First-principles data

Calculations on Mg3IrIn3Ge2 (space group P-62m) with r2SCAN meta-GGA yield an average volume of magnesium atoms by Bader partitioning of 7.1 Å³, an average volume of iridium atoms by Bader partitioning of 29.3 Å³, an average volume of indium atoms by Bader partitioning of 22.2 Å³ and an average volume of germanium atoms by Bader partitioning of 33.3 Å³.

Calculations on CaCu5-type YFe5 (space group P6/mmm) with r2SCAN meta-GGA yield an average volume of yttrium atoms by Bader partitioning of 15.0 Å³ and an average volume of iron atoms by Bader partitioning of 15.0 Å³.

With r2SCAN meta-GGA, we obtain for TaAu3 (space group P4/mmm) an average volume of tantalum atoms by Bader partitioning of 14.2 Å³ and an average volume of gold atoms by Bader partitioning of 18.5 Å³.

Calculations on Ba2La2ZnW2O12 (space group R-3, #148) with r2SCAN meta-GGA yield an average volume of barium atoms by Bader partitioning of 22.0 Å³, an average volume of lanthanum atoms by Bader partitioning of 17.5 Å³, an average volume of zinc atoms by Bader partitioning of 8.7 Å³, an average volume of tungsten atoms by Bader partitioning of 8.6 Å³ and an average volume of oxygen atoms by Bader partitioning of 12.7 Å³.